DFT results

Calculations on C2H5KN3O3PS2 (P-1) with r2SCAN and r2SCAN+rVV10 yield an electronic permittivity of 2.88, an ionic permittivity of 1.87, a refractive index of 1.70, a birefringence of 0.124, a reflectance below the gap of 0.067 and an electronic polarisability of 20.2 Å³ per formula unit.
Calculations on Li2SO4·H2O (P21) with B3LYP yield an electronic permittivity of 2.12.